DFT results

AgAlTe2 (P41212); r2SCAN; unit cell volume (Z = 4): 515.5 Å³
orthorhombic MgSb2S4 (Pnma); r²SCAN+rVV10; unit cell volume: 635.3 Å³; number of atoms in the cell: 28
monoclinic CoTi2P2Cl2 (Cm); PET-OMat-S (machine-learned potential); unit cell volume (Z = 2): 262.4 Å³
monoclinic HfMoAs4 (Cm); PBEsol; cell volume V: 214.4 Å³; number of atoms in the cell: 12
monoclinic BaPb2Br5Cl (Cm); PET-OMat-S (machine-learned potential); cell volume (18 atoms): 680.1 Å³; volume per atom: 37.78 Å³
3R-AgInO2; r2SCAN; unit cell volume (hexagonal axes, 12 atoms): 177.7 Å³
CuGaSi2P4 (I-42m); HSE06+D3; volume of the unit cell: 285.1 Å³; number of formula units Z: 2; volume per atom: 17.82 Å³
trigonal Ag2InGaO4 (P-3m1); PBEsol; unit cell volume: 106.1 Å³; number of formula units Z: 1; volume per atom: 13.26 Å³
NiAl (Imma); PBEsol; conventional cell volume: 94.85 Å³; number of formula units Z: 4
MoW5Pt2 (C2/m); MACE-MPA-0 (machine-learned potential); unit cell volume (16 atoms): 252.7 Å³; volume per atom: 15.80 Å³
trigonal AgCuSn2 (P3m1); SevenNet-0 (machine-learned potential); cell volume (4 atoms): 86.21 Å³
Hf2WGa3 (R-3m); PET-OMAD-S (machine-learned potential); volume of the unit cell (hexagonal axes): 301.2 Å³; number of formula units Z: 3
CsCl-type TiAu; PBE; cell volume: 35.05 Å³; number of formula units Z: 1
SrC2-II (C2/c); r2SCAN; cell volume: 231.7 Å³; number of atoms in the cell: 12
tetragonal Hf5Zn4Al (P4/mmm); HSE06; volume of the unit cell: 181.4 Å³; number of formula units Z: 1
Ti4AlC2Se (P-6m2); HSE12; volume of the conventional unit cell: 107.1 Å³; number of atoms in the cell: 8; volume per atom: 13.39 Å³